DFT results

amorphous HfO₂–TiO₂–Y₂O₃ (62.8 mol% HfO₂, 30.9 mol% TiO₂, 6.4 mol% Y₂O₃) / r2SCAN+rVV10 (remark: a learned potential made the glass) / mass per unit volume 7.54 g cm⁻³
Bi₈AlGa₇ (F4̄3m, no. 216) / r2SCAN+rVV10 / theoretical density 7.19 g cm⁻³ / decomposition energy (negative if stable) 9 meV/atom / cohesive energy E_c 2.82 eV/atom / total DOS at the Fermi energy 0.03 per eV per atom
PbSr₂I₆ (C2/m, no. 12) / r2SCAN+rVV10 / mean Bader atomic volume of strontium 20.4 Å3 / mean Bader atomic volume of lead 27.0 Å3 / mean Bader atomic volume of iodine 54.3 Å3
AlCoLa₄ (F4̄3m, no. 216) / r2SCAN meta-GGA / Al 3p PDOS per atom integrated over occupied states 2.1 / DOS-weighted average of E − E_F over occupied Al 3p states -2.02 eV